We ran r2SCAN+U on Rb3NpF6 [P21/c] and found that its absolute difference between majority- and minority-spin VBM energies is 5.02 eV and its absolute difference between majority- and minority-spin CBM energies is 0.11 eV.